Calculated properties

PtRh2Zn (space group Cmmm) / HSE12 / lowest Γ-point phonon frequency excluding acoustic modes (imaginary reported as negative) 82.31 cm-1
ordered K0.5Na0.5NbO3 (space group Pm) / PBEsol (remark: doubtful: two programs disagree under PBEsol) / lowest Γ-point phonon frequency excluding acoustic modes (imaginary reported as negative) 20.46 cm-1